Formula & Symmetry & Case & Method & ZPL energy for hole capture by the 0 charge state [eV] & Structural relaxation energy after a defect of charge 0 captures a hole [eV] & Average vibrational quantum for hole capture by a center of charge 0 [meV] & Huang–Rhys factor (lower bound) for hole capture in the 0 charge state & Classical energy barrier for hole capture by multiphonon emission at charge 0 [eV] & Emission maximum assuming radiative hole capture by a center of charge 0 [eV] \\
\hline
Ba2TiO4 & P21/c & Sm on Ba's site, site 4e at 0.03 -0.0 0.3 & HSE06 & 5.00 & 1.46 & 51 & 28.6 & 2.14 & 3.54 \\